DFT results

We ran r2SCAN+D4 on orthorhombic Hg4Br5ClI2 [Fmm2] (remark: doubtful: it includes the strain energy of another functional's geometry) and found that its energy of mixing from Hg2Br3I and Hg2Cl3I in the Pmm2 structure is 1.082 meV/atom.